Computed values

With DFT-r2SCAN, we obtain for Ta on Zr's site in amorphous ZrSiO4 (mean over sites, Fermi level at the valence band's top, against bcc Ta and ω-Zr) (remark: the same calculation in HSE06 failed its lab check; a learned potential made the glass) a defect formation energy E_f in the +1 charge state of -0.68 eV, a defect formation energy E_f in the 0 charge state of 2.98 eV and a defect formation energy E_f in the -1 charge state of 7.09 eV.
With DFT-HSE06, we obtain for H in an interstitial position (H_i) in amorphous ZnSnO (atomic ratio Zn:Sn:O = 20:20:60) (mean over sites, Fermi level at the valence band's top, against H2 molecules) (remark: this method failed its lab check; a learned potential made the glass; only 1 of 6 sites gave a value; the carrier often lies away from the defect) a defect formation energy E_f in the -1 charge state of 3.29 eV.